First-principles data

Q: What does r2SCAN give for cubic LuTaIr2 (space group Fm-3m)?
A: The formation energy is -0.59 eV/atom.

Task: estimate the r2SCAN+rVV10 result for orthorhombic MgCdSe2 (space group Cmmm).
Answer: formation energy -1.04 eV/atom

Task: estimate the PBEsol result for FeB-type TiSi (space group Pnma).
Answer: formation energy -0.86 eV/atom
In the lab, it shows a formation enthalpy of -39.2 kcal/mol (orthorhombic).

Task: estimate the r2SCAN result for YMgPd2 (space group Fm-3m).
Answer: formation energy -0.79 eV/atom